BiBO3 (bismuth orthoborate) (P21/c, No. 14) was studied in HSE06, where its calculated band-gap energy equals 4.29 eV.
Within HSE06, Cs2NaInF6 (Fm-3m, No. 225) is found to have a calculated band-gap energy of 7.82 eV.
NbC (niobium monocarbide) (Pm-3m, No. 221) (using the NbO cell parameters) was studied in PBEsol, where its calculated band-gap energy equals 0.00 eV. In experiments on unstrained NbC (NaCl type, Fm-3m), the band gap is 0 eV (a metal, no gap).
Within DD-r2SCANH with spin-orbit coupling, K2LuScS4 (P2/m, No. 10) is found to have a calculated band-gap energy of 3.62 eV.
Within PBE0, Sc2GeSiO7 (Cm) is found to have a calculated band-gap energy of 7.30 eV.
Within r²SCAN, TaW2N3 (P-62m, No. 189) is found to have a calculated band-gap energy of 0.00 eV.
MoAl2 (P6/mmm, No. 191) was studied in PBEsol, where its calculated band-gap energy equals 0.00 eV. As measured, MoAl2 (phase not stated) has a band gap of 0 eV (metallic, no gap).
Within PBE0@PBE, zinc-blende beryllium telluride (at a pressure of 2 GPa) is found to have a calculated band-gap energy of 3.16 eV. Measurements on BeTe (F-43m) at ambient pressure find a band gap of 2.8 eV.